| Crystal | Space group | Functional | Result |
|---|---|---|---|
| CaCu3Ga2Ru2O12 | C2/m, #12 | r2SCAN+U | Cu–O nearest-neighbor distance 1.93 Å; Ru–O nearest-neighbor distance 1.94 Å; Ga–O nearest-neighbor distance 1.95 Å; Ca–O nearest-neighbor distance 2.59 Å |
| Y6NiZn5 | Cmmm, #65 | r2SCAN meta-GGA | Y–Ni nearest-neighbor distance 2.99 Å; Y–Zn nearest-neighbor distance 3.02 Å |
| CdPdRh2O6 | Cmmm, #65 | r2SCAN meta-GGA | Rh–O nearest-neighbor distance 1.97 Å; Pd–O nearest-neighbor distance 1.98 Å; Cd–O nearest-neighbor distance 2.33 Å |
| Ag2AuGe | F-43m, #216 | r2SCAN meta-GGA | shortest Ag–Ag distance 2.84 Å; Ag–Au nearest-neighbor distance 2.84 Å; Ag–Ge nearest-neighbor distance 2.84 Å |